## β-LiPb in No. 221
revPBE+D3(BJ) results
volume of the unit cell: 42.03 Å³
number of formula units Z: 1

## tetragonal ZnNi2AuN in No. 123
PBEsol results
volume of the unit cell: 57.40 Å³
number of atoms in the cell: 5
volume per atom: 11.48 Å³

## chalcopyrite silver thioaluminate in No. 122
vdW-DF-C09 results
volume of the unit cell (Z = 4): 337.2 Å³
volume per atom: 21.07 Å³

## orthorhombic HfMg5 in No. 65
vdW-DF3-opt2 results
volume of the unit cell: 261.2 Å³
number of formula units Z: 2